{"compound": "K2(H6TeO6)(SeO4)", "space_group": "C2/c, monoclinic", "system": "(11-1) surface plane, terminated by KO (out of KO2), with O (out of OSe), Se (out of OSe), O, H, O (out of KO2) and 2 H beneath", "method": "DFT (r2SCAN)", "offset of occupied surface levels above the VB edge [eV]": 0.80, "isotropic surface stress f (tensile positive) [N/m]": 0.3}
{"compound": "Ba2LuBiO6", "space_group": "R-3, rhombohedral", "method": "hybrid DFT (HSE06)", "optical dielectric constant": 4.22, "real part of the refractive index": 2.06, "birefringence Δn": 0.011, "below-gap reflectance": 0.119, "electronic polarizability volume [Å³ per formula unit]": 19.2}
{"compound": "Y2FeIr4B4", "space_group": "Fmmm, orthorhombic", "method": "DFT (r2SCAN)", "bulk modulus B [GPa]": 218}
{"compound": "(0001) NbMo6 surface", "space_group": "R-3m, rhombohedral", "system": "thickness t = 6.4 Å", "method": "DFT-PBEsol", "work function Φ [eV]": 3.97}
{"compound": "YCu2Pb", "space_group": "Fm-3m, cubic", "method": "DFT-PBEsol", "ρ [g/cm3]": 9.529, "mean nearest-neighbour distance [Å]": 2.882, "lattice constant a [Å]": 6.657, "average nearest-neighbor distance at the 8-coordinate Pb site [Å]": 2.882}
{"compound": "Li3Sb(OH)6F2", "space_group": "R-3m, rhombohedral", "method": "r²SCAN+rVV10", "cell volume per atom [Å³/atom]": 8.0}
{"compound": "W5Pd4Se", "space_group": "P4/mmm, tetragonal", "method": "DFT (r2SCAN)", "net spin moment [Bohr magnetons per atom]": 0.00}
{"compound": "Ag4Zn5", "space_group": "I4/mmm, tetragonal", "method": "DFT (r2SCAN)", "shear modulus [GPa]": 24.6, "Young's modulus E [GPa]": 68.5, "Poisson's ratio": 0.39, "ρ [g/cm3]": 9.07, "bulk modulus [GPa]": 104, "universal anisotropic index": 7.4}
{"compound": "MnPtCr2O8", "space_group": "Cmmm", "method": "r²SCAN+U", "Bader volume averaged over Mn sites [Å^3]": 6.6, "Bader volume averaged over Pt sites [Å^3]": 11.7, "Bader volume averaged over Cr sites [Å^3]": 7.0, "Bader volume averaged over O sites [Å^3]": 10.7}
{"compound": "BaCr4S7", "space_group": "P21/c", "system": "at 600 K", "method": "DFT (r2SCAN)", "median mean free path of heat-carrying phonons [nm]": 2.4, "v_median of heat-carrying phonons [km/s]": 1.8, "median τph (heat carriers) [ps]": 1.5}
{"compound": "CaCuTeF", "space_group": "P4/nmm, tetragonal", "method": "DFT (r2SCAN)", "energy above the hull (EAH) [meV/atom]": 49, "energy of cohesion [eV per atom]": 4.33, "ρ [g/cm3]": 5.52, "heat of formation with spin-orbit effects included [eV per atom]": -2.047}
{"compound": "InAl2PAs2", "space_group": "Immm", "system": "on the lattice of GaAl2PAs2", "method": "hybrid DFT (HSE06)", "density of states within about 0.2 eV of the Fermi energy [states/eV per atom]": 0.278}
{"compound": "Nb3PoI7", "space_group": "P3m1, trigonal", "method": "r²SCAN+rVV10", "theoretical monolayer band gap [eV]": 0.77, "theoretical smallest direct gap of the isolated layer [eV]": 0.77, "theoretical monolayer band gap with spin-orbit coupling [eV]": 0.67}
{"compound": "Ta4ZnGa", "space_group": "P4/mcc, tetragonal", "method": "DFT (r2SCAN)", "Vzz at the Ta nucleus [×10²¹ V/m²]": -10.2, "ηQ(Ta)": 0.55, "absolute value of eQV_zz/h at the tantalum nucleus [MHz]": 782, "Ta NQR frequency ν_NQR (highest line) [MHz]": 162, "Vzz at the Zn nucleus [×10²¹ V/m²]": 2.54, "ηQ(Zn)": 0.00}
{"compound": "Sn4TiSSe9", "space_group": "P3m1, trigonal", "method": "hybrid DFT (HSE06)", "theoretical VBM–CBM gap [eV]": 0.83}
{"compound": "ZrCu2Al4", "space_group": "P2_1/m, monoclinic", "method": "DFT (r2SCAN)", "reflectance at 450 nm [%]": 58, "reflectance at 550 nm [%]": 55, "reflectance at 633 nm [%]": 54, "reflectance at 650 nm [%]": 54}
{"compound": "Y3Cu2Ge4", "space_group": "C2/m", "method": "DFT (r2SCAN)", "reflectance dip wavelength [nm]": 400, "reflectivity at the dip [%]": 42}
{"compound": "ZrSiO4", "space_group": "I4_1/amd, tetragonal", "system": "P-for-Si substitution paired with an O monovacancy", "method": "hybrid DFT (HSE06)", "charge-state transition level (3+/+) referenced to the VBM [eV]": 2.45, "charge-state transition level (3+/+) under the CBM [eV]": 4.00, "charge-state transition level (+/0) referenced to the VBM [eV]": 5.40, "charge-state transition level (+/0) under the CBM [eV]": 1.05, "charge-state transition level (0/−) referenced to the VBM [eV]": 5.63, "charge-state transition level (0/−) under the CBM [eV]": 0.82}
{"compound": "Ag3As", "space_group": "Pm-3m", "method": "DFT (r2SCAN)", "ratio of absorption cross-section to particle volume for a small sphere suspended in water at wavelengths of 400 to 700 nm [μm²/μm³]": 23, "ratio of absorption cross-section to particle volume for a small sphere suspended in water at wavelengths of 700 to 1350 nm [μm²/μm³]": 6.6}
{"compound": "AlNb4Te8", "space_group": "R3m, rhombohedral", "method": "r²SCAN+rVV10", "B/G": 2.18, "speed of sound (longitudinal) [km/s]": 3.85, "vt [km/s]": 2.06, "average elastic wave velocity vm [km/s]": 2.30, "Debye temperature θD [K]": 228, "minimum phonon thermal conductivity [W m-1 K-1]": 0.49}
{"compound": "Sr2ZnS3", "space_group": "Pnma, orthorhombic", "system": "K-for-Zn substitution", "method": "r²SCAN, against HSE06's band edges", "acceptor CTL w.r.t. VBM [eV]": 0.80}
{"compound": "CoIn2Ni2", "space_group": "I4mm, tetragonal", "method": "hybrid DFT (HSE06)", "remark": "doubtful: it includes the strain energy of another functional's geometry", "E_f [eV per atom]": -0.09}
{"compound": "LaAu2Al", "space_group": "R-3m, rhombohedral", "method": "DFT (r2SCAN)", "imaginary part of the interband dielectric function at 0.5 eV": 79, "imaginary part of the interband dielectric function at 0.75 eV": 51, "imaginary part of the interband dielectric function at 1 eV": 26, "imaginary part of the interband dielectric function at 1.25 eV": 16, "imaginary part of the interband dielectric function at 1.5 eV": 10, "imaginary part of the interband dielectric function at 2 eV": 7.5}
{"compound": "Ag2Bi2O2SSe", "space_group": "P4mm", "method": "HSE06+D3", "cell volume per atom [Å³/atom]": 18.0}